Simulation summary

Crystal; Symmetry; System; Method; Remark; Effective mass of electrons [m₀]
Ba3Sb2Se7; No. 15; -; r²SCAN+rVV10; -; 1.50
Sn2GeSSe5; P3m1; -; DFT (r2SCAN); doubtful: the gap is so narrow that the bands may be inverted; 0.43
C14H14O3P2S; No. 2; -; r²SCAN+rVV10; -; 2.30
RbCdCl2Br; No. 123; -1% uniaxial strain along [001]; hybrid DFT (HSE06); -; 0.24
YCrWO6; P-31c; -; r²SCAN+U; -; 4.20
Al3PAsSb; No. 20; -; hybrid DFT (HSE06); doubtful; 0.31
Sr3ZrTi2O9; No. 164; -; DFT (r2SCAN); -; 0.74
RbNaZnO2; No. 12; -; DFT (r2SCAN); -; 0.31
MgGeSe2; No. 186; -; MVS; -; 0.37
O1-NiO2; P-3m1; +1.6% uniaxial strain along [1-100], other dimensions held; r²SCAN+D3(BJ); doubtful; 0.85
Na2MgCdF6; No. 14; -; DFT (r2SCAN); -; 0.58
Tl3La2AcTe6; No. 12; -; r²SCAN+rVV10; -; 0.71
MgHfMoO6; P42nm; -; DFT (r2SCAN); -; 2.70
Cu11Mg4O15; No. 6; -; DFT (r2SCAN); -; 13.00
CsAsN2; No. 227; -; DFT (r2SCAN); -; 0.18
RbCeNiS3; No. 63; -; r²SCAN+rVV10; -; 9.50
C18H16N2O4; No. 2; -; rVV10; doubtful; 2.89
Y2Co(SO4)2(TeO3)2; P-1; -; r²SCAN+U; -; 45.00
Ag2InGaO4; P2/m; 1 + 1 superlattice; hybrid DFT (HSE06); -; 0.33
KNa2As; Pmmn; -; DFT (LDA); doubtful: the gap is so narrow that the bands may be inverted; 0.07
BiAlO2S; P4mm; -; DFT (LDA); -; 0.37
Cd2Sc2O5; No. 160; -; DFT (LDA); -; 0.31
NaTaOCl4; C2/m; sheet, 2 layers; r²SCAN+D3(BJ); doubtful: the cells may differ in a second way, such as a distortion that only some of them made, so their differences needn't come from the stated change; 0.98
Gd3Y13O24; P1; -; DFT (r2SCAN); -; 0.64
AuScO2; No. 166; on the lattice of AgScO2; PBEsol+U; -; 0.60
RbNaRe2O8; No. 12; -; DFT (r2SCAN); -; 5.40
FrCuThS3; No. 63; -; r²SCAN+rVV10; -; 1.00
Mg7ZnO8; No. 166; -; DFT-PBEsol; -; 0.45
Tl3BiSc2Te6; No. 12; -; r²SCAN+rVV10; -; 0.30
Ac2FeNpO8; P-1; -; r²SCAN+U; -; 28.00
CH2N4; No. 1; -; r²SCAN+D3(BJ); -; 1.94
NaAgBr4; P21/c; -; r²SCAN+rVV10; -; 1.00